First-principles data

calcium ferrite-type SrIn2O4, conduction electrons
functional: r2SCAN + SOC
peak thermoelectric power factor per relaxation time at 300 K: 2.1 ×10¹⁰ W/(m K² s)
peak thermoelectric power factor per relaxation time at 600 K: 5.9 ×10¹⁰ W/(m K² s)
peak thermoelectric power factor per relaxation time at 900 K: 11 ×10¹⁰ W/(m K² s)

wurtzite ZnTe, conduction electrons
functional: HSE06 + SOC
peak thermoelectric power factor per relaxation time at 300 K: 19 ×10¹⁰ W/(m K² s)
peak thermoelectric power factor per relaxation time at 600 K: 70 ×10¹⁰ W/(m K² s)
peak thermoelectric power factor per relaxation time at 900 K: 130 ×10¹⁰ W/(m K² s)

In2TeSe2 in C2/m, conduction electrons
functional: HSE06 + SOC
maximum power factor per unit relaxation time (PF/τ) for Seebeck magnitudes ≥ 100 μV/K at 300 K: 7.3 ×10¹⁰ W/(m K² s)

scheelite-type BaMoO4 in I4_1/a, hole transport
functional: HSE06 + SOC
peak thermoelectric power factor per relaxation time at 300 K: 20 ×10¹⁰ W/(m K² s)
peak thermoelectric power factor per relaxation time at 600 K: 25 ×10¹⁰ W/(m K² s)
peak thermoelectric power factor per relaxation time at 900 K: 25 ×10¹⁰ W/(m K² s)

Cs3OCl in Pnma, electrons
functional: HSE06 + SOC
peak thermoelectric power factor per relaxation time at 300 K: 2.5 ×10¹⁰ W/(m K² s)
peak thermoelectric power factor per relaxation time at 600 K: 7.3 ×10¹⁰ W/(m K² s)

Cs3ZnH5 in I4/mcm, hole transport
functional: HSE06 + SOC
peak thermoelectric power factor per relaxation time at 300 K: 3.5 ×10¹⁰ W/(m K² s)
peak thermoelectric power factor per relaxation time at 600 K: 9.4 ×10¹⁰ W/(m K² s)
peak thermoelectric power factor per relaxation time at 900 K: 16 ×10¹⁰ W/(m K² s)

TbPdAs in Pnma, conduction electrons
functional: r2SCAN + SOC
remark: The undoped crystal's own electrons and holes change the coefficient by 10 μV/K or more up to 10¹⁹ per cm³ at 300 K, up to 10²⁰ at 600 K and up to 10²⁰ at 900 K, and the second set's often at heavier doping and lower temperature too. Those values hang on the overlap, and on giving electrons and holes the same relaxation time. r2SCAN can close a real gap. In the DFT code and without spin-orbit coupling, HSE06 gives these bands no gap
maximum power factor per unit relaxation time (PF/τ) for Seebeck magnitudes ≥ 100 μV/K at 300 K: 14 ×10¹⁰ W/(m K² s)

C2H4N8O2Rb2 in P2_1/c, hole transport
functional: r2SCAN + SOC
remark: The holes are so heavy that they may hop rather than move in bands, which the calculation assumes
peak thermoelectric power factor per relaxation time at 300 K: 9.2 ×10¹⁰ W/(m K² s)
peak thermoelectric power factor per relaxation time at 600 K: 12 ×10¹⁰ W/(m K² s)
peak thermoelectric power factor per relaxation time at 900 K: 13 ×10¹⁰ W/(m K² s)